{"compound": "GdInPr", "space_group": "Pnma, No. 62", "method": "PBE+U", "volume of the unit cell [Å³]": 372.8, "number of atoms in the cell": 12}